Task: estimate the DFT-r2SCAN result for Ba2SrFeN3 (P-3).
Answer: unit cell volume (42 atoms) 900.9 Å³ and volume per atom 21.45 Å³

Task: estimate the DFT-PBEsol result for NaLiMg2F6 (Amm2).
Answer: unit cell volume 209.4 Å³ and number of atoms in the cell 20

Task: estimate the r²SCAN+rVV10 result for Si₂OTeF₄ (Cmcm).
Answer: volume of the unit cell 561.0 Å³ and number of formula units Z 4

Q: What does DFT-PBE give for divanadium hydride (V₂H) (C222)?
A: The unit cell volume is 59.47 Å³, the number of formula units Z is 2 and the volume per atom is 9.912 Å³.

Task: estimate the DFT-PBEsol result for VRh₇ (Fm-3m).
Answer: unit cell volume (Z = 4) 427.9 Å³

Task: estimate the DFT-PBEsol result for Pt₃Li₂ (P-3m1).
Answer: unit cell volume (5 atoms) 69.19 Å³

Task: estimate the DFT-r2SCAN result for Ca₃SbBO₃ (P6₃/mmc).
Answer: cell volume V 290.6 Å³ and number of atoms in the cell 16

Task: estimate the vdW-DF3-opt2 result for ScNi₂P₂ (P-3m1).
Answer: volume of the conventional unit cell (5 atoms) 71.36 Å³

Q: What does DFT-r2SCAN give for Ag₂Au₆Ga (Immm)?
A: The unit cell volume (18 atoms) is 353.9 Å³.

Q: What does PW91 give for TaNbC₂ (R-3m)?
A: The unit cell volume (hexagonal axes) is 136.6 Å³ and the number of formula units Z is 3.

Q: What does DFT-PBE give for lead titanate (PbTiO₃) (Amm2)?
A: The unit-cell volume is 130.7 Å³, the number of formula units Z is 2 and the volume per atom is 13.06 Å³.

Task: estimate the WC result for rock-salt scandium monoselenide.
Answer: cell volume V 160.3 Å³, number of formula units Z 4 and volume per atom 20.04 Å³

Task: estimate the DFT-PBEsol result for Mg2SnTiO6 (P4/mmm).
Answer: cell volume V (Z = 1) 119.3 Å³

Q: What does SevenNet-0 (machine-learned potential) give for MnFeCo₆ (P4/mmm)?
A: The conventional cell volume is 87.46 Å³ and the number of atoms in the cell is 8.

Q: What does BEEF-vdW give for Ru2TiSi (Fm-3m)?
A: The unit cell volume is 216.5 Å³ and the number of formula units Z is 4.

Q: What does r²SCAN+rVV10 give for demicheleite-(I) (bismuth sulfoiodide)?
A: The unit-cell volume is 370.4 Å³ and the number of formula units Z is 4.